Computed values

Compound  Symmetry  Case  Method  Remark  ZPL of the conduction-band-to-defect transition (initial charge state 0) [eV]  Franck–Condon shift for electron capture at charge 0 [eV]  ⟨ħω⟩ (e⁻ capture, initial q = 0) [meV]  Lower-bound estimate of the Huang–Rhys parameter S for electron trapping in charge state 0  Classical barrier for nonradiative electron capture in the 0 charge state [eV]
tetragonal Cd5OS4  I-4m2, #119  substitutional Li on the Cd site, 4e site (0, 0, 0.22)  r²SCAN with HSE06 band edges  further charges may be stable  1.05  0.67  24  28.1  0.06